Crystal; Space group; Functional; Result
TmCo2Ga3; Cmcm, No. 63; r2SCAN; "ratio of the second-greatest to the greatest of the three principal plasma energies 0.93; share of sunlight that a flat surface absorbs 46 %; transmittance of daylight through a film 10 nm thick 32 %; plasmonic quality −ε1/ε2 at 633 nm 0.02; reflectance at 633 nm 49 %; contrast of the reflectance between polarisations at 633 nm 19 points"
Na3CaSi8; P-4m2; r2SCAN; "ratio of the second-greatest to the greatest of the three principal plasma energies 1; share of sunlight that a flat surface absorbs 44 %; plasmonic quality −ε1/ε2 at 633 nm 0.02; reflectance at 633 nm 48 %; contrast of the reflectance between polarisations at 633 nm 8 points"
Ni3Cu13; C2/m; r2SCAN; "ratio of the second-greatest to the greatest of the three principal plasma energies 0.95; share of sunlight that a flat surface absorbs 28 %; transmittance of daylight through a film 200 nm thick 0.00 %; plasmonic quality −ε1/ε2 at 555 nm 0.79; reflectance at 555 nm 67 %; contrast of the reflectance between polarisations at 555 nm 1 points"
Rb3AgAu3; Cmcm; r2SCAN; "ratio of the second-greatest to the greatest of the three principal plasma energies 0.61; share of sunlight that a flat surface absorbs 55 %; plasmonic quality −ε1/ε2 at 1064 nm 0.80; reflectance at 1064 nm 54 %; contrast of the reflectance between polarisations at 1064 nm 56 points"
GaV2O4; I41/amd, No. 141; r2SCAN; "ratio of the second-greatest to the greatest of the three principal plasma energies 1; share of sunlight that a flat surface absorbs 81 %; transmittance of daylight through a film 10 nm thick 86 %; plasmonic quality −ε1/ε2 at 633 nm 0.00; reflectance at 633 nm 15 %; mean ε2 of the transitions between bands from 800 to 2500 nm 0.4"